compound, space group, case, method, result
ScSe2Te2Y, C2/c, "temperature: 600, bands: hse06, carriers: electrons, doping: 19", "AMSET without the carriers' screening of phonons (r²SCAN's bands fitted to HSE06's, with spin-orbit coupling)", "n-type Seebeck coefficient S (10¹⁹ cm⁻³, 600 K, AMSET) -380 μV/K; peak n-type thermoelectric power factor S²σ at 600 K from AMSET 23.0 μW/(cm K²); peak n-type thermoelectric power factor S²σ at 600 K along the most favorable axis, from AMSET 68.8 μW/(cm K²); best-to-worst-axis S²σ ratio at 600 K from AMSET, at the electron concentration that maximizes the best-axis S²σ 206.8; zT_max (n-type, 600 K, assumed κ_lat) 0.60"
Ti3NbIr2, Cmmm, -, r2SCAN, "3d-projected electron count per Ti site in the occupied bands 2.8; titanium 3d band centre (filled states only, Fermi level at zero) -2.30 eV; 4d-projected electron count per Nb site in the occupied bands 4.6; niobium 4d band centre (filled states only, Fermi level at zero) -1.76 eV; 5d-projected electron count per Ir site in the occupied bands 7.9; iridium 5d band centre (filled states only, Fermi level at zero) -3.68 eV"
O6TaTiV2, P1, -, r²SCAN+U, distance to the convex hull 22 meV per atom; theoretical density 6.42 g/cm^3; energy of formation including the spin-orbit interaction -2.794 eV atom⁻¹
Bi3IrO7, Cmcm, -, r2SCAN, mean Bader effective charge Q_B of Bi 2.01 e; mean Bader effective charge Q_B of Ir 1.94 e; mean Bader effective charge Q_B of O -1.14 e
MgCu5, C2/m, -, r2SCAN, absorption cross section per unit volume of a small sphere in water from 400 to 700 nm 30 μm²/μm³; absorption cross section per unit volume of a small sphere in water from 700 to 1350 nm 0.96 μm²/μm³
ordered Na2Se0.5S0.5, I4_1/amd, -, r²SCAN+rVV10, principal EFG component V_zz at the S site 0.23 ×10²¹ V/m²; S quadrupolar asymmetry parameter η_Q 0.00; S quadrupolar coupling magnitude 0.391 MHz; S NQR frequency ν_NQR (highest line) 0.196 MHz
Br2Cl2MgRb2, I4/mmm, "neutral Br monovacancy, 35-atom host supercell, chemical potentials taken from the elemental phases", r2SCAN, E_f 4.46 eV
Cu2Mg5Sr, Immm, -, r2SCAN, principal EFG component V_zz at the Sr site 4.84 ×10²¹ V/m²; Sr quadrupolar asymmetry parameter η_Q 0.10; Sr quadrupolar coupling magnitude 35.7 MHz; Sr NQR frequency ν_NQR (highest line) 5.94 MHz; principal EFG component V_zz at the Cu site -0.75 ×10²¹ V/m²; Cu quadrupolar asymmetry parameter η_Q 0.69